Calculated properties

r2SCAN meta-GGA run on Mo5W5Ta2 in C2/m finished: nearest neighbours (W–Mo) = 2.70 Å, nearest neighbours (Mo–Mo) = 2.75 Å, nearest neighbours (Ta–W) = 2.76 Å
r2SCAN meta-GGA run on Pt2ScSi2 in C2/m finished: nearest neighbours (Si–Si) = 2.35 Å, nearest neighbours (Pt–Si) = 2.43 Å, nearest neighbours (Sc–Si) = 2.87 Å